Simulation summary

| compound | symmetry | case | method | result |
|---|---|---|---|---|
| HfSb₂Sc | No. 166 | - | DFT-r2SCAN | mean ε2 over 800–2500 nm (interband only, no Drude term) 12 |
| rock-salt SnTe | Fm-3m | -0.8% uniaxial strain along [001] | rVV10 | strain energy E_s 1.034 meV atom⁻¹; uniaxial stress σ (positive in tension) -0.958 GPa |
| ordered Mg₀.₅Zn₀.₅O | No. 164 | [0001] axis strained uniaxially by +1% | DFT-PBEsol | wavenumber of the lowest-lying optical phonon at the Brillouin zone centre (negative if imaginary) 80.95 cm⁻¹; Tr(κ_L)/3 at 300 K 6.012 W/(m·K); in-plane (⊥ c) lattice thermal conductivity at 300 K 7.227 W/(m·K); κ_ph ∥ c at 300 K 3.583 W/(m·K); κ_l,avg (300 K, no isotope scattering) 6.128 W/(m·K) |
| C₈H₁₀N₁₆O₅ | No. 15 | - | r2SCAN+rVV10 | m_e* along b 3.1 m₀; effective mass of electrons along the crystallographic a axis 9.5 m₀ |